Formula  Symmetry  Case  Theory  Remark  Result  experiment
F6KMg2Tl  P4/mmm, #123  -  r²SCAN  -  bulk modulus divided by modulus of rigidity 1.70; vl 5.23 km s⁻¹; speed of sound (transverse waves) 3.00 km s⁻¹; mean sound velocity vm 3.34 km s⁻¹; θD 421 K; minimum lattice thermal conductivity 1.1 W m⁻¹ K⁻¹  -
SrCoNiP2  I-4m2  (100) surface, 7.6 Å film  LDA  -  magnetic moment 0.00 Bohr magnetons per atom  -
In (101) (I4/mmm) with a Nb5N6 (0001) (P63/mcm) overlayer  -  -  r²SCAN+rVV10  -  interface separation energy 1.76 J/m²; shortest distance across the interface 2.91 Å; contact potential difference (CPD) -0.461 eV  -
MnS4SrY  P-1, #2  -  r²SCAN  -  stiffness coefficient c45 -1.6 GPa; stiffness coefficient c46 7.8 GPa; stiffness coefficient c56 -2.1 GPa  -
Cu3(TeO3)2Br2  C2/m  -  r²SCAN+rVV10  -  electron effective mass 1.60 m₀  -
MnPt12Cu3  P4/mmm  -  r²SCAN  -  Mn magnetic moment 4.07 μB  -
Ac2NiO8Os  P-1, #2  -  r²SCAN+U shifted to the HSE06 gap  -  calculated excess of the optical onset over the energy gap 0.04 eV; optical absorption edge at 10 μm⁻¹ (direct transitions only) 1.41 eV; direct optical absorption coefficient α at λ = 589 nm 12 per μm; maximum theoretical PV efficiency for a 0.5-micrometer-thick absorber (direct absorption only) 31.6 %  -
thallium bismuth sulfide (TlBiS2)  R-3m, #166  -  r²SCAN  -  r2SCAN band gap without spin-orbit coupling 0.64 eV  band gap = 0.4 eV
Cl6Cs2LiTl  Fm-3m, #225  -  GGA-PBEsol  without LO-TO splitting  highest optical phonon frequency at Γ 262 1/cm  -
As3La2MgRh4  P-4m2, #115  -  r²SCAN  -  bulk modulus 130 GPa  -
Sc3PdPt2  P-3m1  -  r²SCAN  -  calculated energy gap including spin-orbit interaction 0.00 eV  -
P4Pd2Sr  I4/mmm, #139  -  LAK  doubtful: it includes the strain energy of another functional's geometry  formation enthalpy -0.61 eV per atom  -